| Compound | Space group | Method | Result |
|---|---|---|---|
| zinc monoantimonide (ZnSb) | No. 44 | r²SCAN+rVV10 | spectral position of the reflectivity minimum 440 nm; R at the reflectance dip 38 % |
| TlNpBr6 | No. 12 | r²SCAN+rVV10 shifted to the HSE06 gap | long-wavelength index of refraction 2.16; high-frequency dielectric constant 4.68; RI at 589 nm 2.49; Δn (long-wavelength limit) 0.120; birefringence at 589 nm 0.302; direct absorption onset at α = 1 μm⁻¹ 2.22 eV |
| Fr2Gd6N2Te7 | No. 12 | r²SCAN+rVV10 | calculated band gap 1.1 eV |
| Zr3Rh2PdZn3 | No. 189 | r2SCAN | ρ (I ∥ a) at 300 K 93 μΩ cm; c-axis resistivity at 300 K 44 μΩ cm |
| CrSnSe3 | R-3 | r2SCAN | plasma frequency 1.81 eV; rms Fermi velocity ⟨v_F²⟩^(1/2) 2.74 ×10⁵ m/s; product of resistivity and mean free path 45.8 ×10⁻¹⁶ Ω m²; ħω_p,min 1.67 eV; ħω_p (max) 1.87 eV; best-axis ρλ 43.3 ×10⁻¹⁶ Ω m² |
| Zr2Fe2Ir2GaAl | No. 115 | r2SCAN | logarithmic volume derivative of the magnetic moment 1.01; inverse volume compressibility 171 GPa |
| Y3Ir3Zn | No. 63 | r2SCAN | bulk modulus 124 GPa |
| C7H8AuBrN2 | P-1 | r²SCAN+rVV10 | nitrogen 2p occupation number per atom 3.0; occupied N 2p band center relative to the valence band maximum -5.89 eV; hydrogen 1s occupation number per atom 0.6; occupied H 1s band center relative to the valence band maximum -6.24 eV; gold 5d occupation number per atom 9.5; occupied Au 5d band center relative to the valence band maximum -2.14 eV |